Computed values

crystal, symmetry, functional, result
B2Al4P5As, P3m1, N12, unit-cell volume 207.6 Å³; number of formula units Z 1; volume per atom 17.30 Å³
Ca3Si2, P4/mbm, r2SCAN, unit cell volume 263.3 Å³; number of atoms in the cell 10; volume per atom 26.33 Å³
C15 ZrV2, Fd-3m, PET-OMat-S (machine-learned potential), volume of the unit cell 396.8 Å³; number of atoms in the cell 24
YCu3Sc2S6, R3, r2SCAN, "cell volume (hexagonal axes, Z = 3) 676.4 Å³"
YScAuAg, F-43m, optB88-vdW, unit cell volume (16 atoms) 346.4 Å³; volume per atom 21.65 Å³
LaRh3B2, P6/mmm, r2SCAN, unit cell volume (Z = 1) 81.85 Å³
Y2AuZn3Al4, P-4m2, r2SCAN, cell volume (10 atoms) 185.3 Å³; volume per atom 18.53 Å³
Ti5Ir6Ga, Immm, r2SCAN, unit cell volume 352.1 Å³; number of atoms in the cell 24; volume per atom 14.67 Å³
Pd2CuAl, Pmmm, HSE06, cell volume V 54.86 Å³; number of atoms in the cell 4
Cd2YCP, P4mm, PBEsol, unit cell volume 96.84 Å³; number of formula units Z 1
Heusler TiFe2Sn, Fm-3m, LAK, conventional cell volume 223.5 Å³; number of formula units Z 4
PdS2, P63/mmc, LDA, cell volume V (Z = 2) 116.1 Å³; volume per atom 19.35 Å³
MgGeSe2, P4/mmm, HSE06, volume of the unit cell (Z = 1) 85.04 Å³
Cs2TcBr6, Fm-3m, MACE-MPA-0 (machine-learned potential), unit cell volume (36 atoms) 1351 Å³
SrInAlTeSe3, Aem2, PET-OMAD-S (machine-learned potential), cell volume (28 atoms) 819.8 Å³; volume per atom 29.28 Å³
InAl2As2Sb, Imm2, PET-OMAD-S (machine-learned potential), cell volume 316.3 Å³; number of formula units Z 2; volume per atom 26.36 Å³